DFT results

When Sr₂WCrO₆ (Fmmm, #69) is calculated with PBE+U, the unit cell volume (40 atoms) is 512.0 Å³. We ran PBEsol on ordered SnSe₀.₅Te₀.₅ (R3̄m, #166) and found that its unit cell volume (hexagonal axes, 12 atoms) is 343.0 Å³ and its volume per atom is 28.59 Å³. When Mg₃Al (Pm3̄m, #221) is calculated with HSE06, the unit cell volume (4 atoms) is 84.10 Å³ and the volume per atom is 21.02 Å³. When Mg₁₀O₁₀S (P2, #3) is calculated with r2SCAN+rVV10, the unit cell volume is 634.4 Å³ and the number of atoms in the cell is 63.